Cu3Au2Ga (Cmmm) | DFT (r2SCAN) | states at Fermi level with spin-orbit coupling: 0.30 per eV per atom
Au₂Ca₂Sr (#36) | DFT (r2SCAN) | states at Fermi level with spin-orbit coupling: 0.55 per eV per atom
AuIrSb₄ (#14) | DFT (r2SCAN) | states at Fermi level with spin-orbit coupling: 0.15 per eV per atom
Nb4W3 (Cm) | DFT (r2SCAN) | states at Fermi level with spin-orbit coupling: 0.76 per eV per atom | cohesive energy with spin-orbit coupling: 6.91 eV/atom
Cs₂IBr₈ (#2) | r2SCAN+rVV10 | states at Fermi level with spin-orbit coupling: 0.12 per eV per atom
AuK (#221) | DFT (r2SCAN) | states at Fermi level with spin-orbit coupling: 0.02 per eV per atom
Cu₈Pt₂Rh (#12) | DFT (r2SCAN) | states at Fermi level with spin-orbit coupling: 0.37 per eV per atom | cohesive energy with spin-orbit coupling: 4.31 eV/atom
Ga₃IrHf₃ (#63) | DFT (r2SCAN) | states at Fermi level with spin-orbit coupling: 0.48 per eV per atom
AuCuSc₂C (#123) | DFT (r2SCAN) | states at Fermi level with spin-orbit coupling: 0.51 per eV per atom
CoUGe (#194) | DFT (r2SCAN) | states at Fermi level with spin-orbit coupling: 0.55 per eV per atom
Pd₃IrSr₂As₄ (#115) | DFT (r2SCAN) | states at Fermi level with spin-orbit coupling: 0.57 per eV per atom
Pt₄MnCa₂Ge₃ (#115) | DFT (r2SCAN) | states at Fermi level with spin-orbit coupling: 0.52 per eV per atom
Sr2In3Sn3 (Pmmm) | DFT (r2SCAN) | states at Fermi level with spin-orbit coupling: 0.44 per eV per atom
Pb4ZrSb3O13 (R3m) | DFT (r2SCAN) | states at Fermi level with spin-orbit coupling: 0.14 per eV per atom
Pu₂KBr₈ (#2) | r2SCAN+rVV10 | states at Fermi level with spin-orbit coupling: 0.76 per eV per atom
La3Mg3PtAu2 (P-62m) | DFT (r2SCAN) | states at Fermi level with spin-orbit coupling: 0.79 per eV per atom
Pd₂YbAs₂ (#139) | DFT (r2SCAN) | states at Fermi level with spin-orbit coupling: 0.73 per eV per atom
BeTa₂P (#11) | DFT (r2SCAN) | states at Fermi level with spin-orbit coupling: 0.42 per eV per atom | cohesive energy with spin-orbit coupling: 6.26 eV/atom
IrNiSc₂ (#225) | DFT (r2SCAN) | states at Fermi level with spin-orbit coupling: 0.58 per eV per atom | cohesive energy with spin-orbit coupling: 5.56 eV/atom
W₂Ca₂N₅ (#12) | DFT (r2SCAN) | states at Fermi level with spin-orbit coupling: 0.15 per eV per atom | cohesive energy with spin-orbit coupling: 5.74 eV/atom
AuPd₉Co₂ (#123) | DFT (r2SCAN) | states at Fermi level with spin-orbit coupling: 0.92 per eV per atom
Pt₂Ni₂La₃Ge₄ (#71) | DFT (r2SCAN) | states at Fermi level with spin-orbit coupling: 0.75 per eV per atom
La3Rh4Bi2Sb2 (P-3m1) | DFT (r2SCAN) | states at Fermi level with spin-orbit coupling: 0.52 per eV per atom
CuRu₄Hf₅ (#123) | DFT (r2SCAN) | states at Fermi level with spin-orbit coupling: 0.33 per eV per atom | cohesive energy with spin-orbit coupling: 6.56 eV/atom
V₂CuTe₄ (#6) | DFT (r2SCAN) | states at Fermi level with spin-orbit coupling: 0.43 per eV per atom
PuGeOSe₂ (#11) | DFT (r2SCAN) | states at Fermi level with spin-orbit coupling: 0.75 per eV per atom
ordered YSb₀.₅As₀.₅ (#194) | r2SCAN+rVV10 | states at Fermi level with spin-orbit coupling: 0.15 per eV per atom
Ba3Au4Al4 (I-43m) | DFT (r2SCAN) | states at Fermi level with spin-orbit coupling: 1.00 per eV per atom
SnNb₆Sb (#38) | DFT (r2SCAN) | states at Fermi level with spin-orbit coupling: 0.54 per eV per atom
double perovskite IrYBa₂O₆ | DFT (r2SCAN) | states at Fermi level with spin-orbit coupling: 0.26 per eV per atom
Ba2SnN2 (Cmce) | DFT (r2SCAN) | states at Fermi level with spin-orbit coupling: 0.07 per eV per atom
UPaRb₂Te₄ (#10) | r2SCAN+rVV10 | states at Fermi level with spin-orbit coupling: 0.37 per eV per atom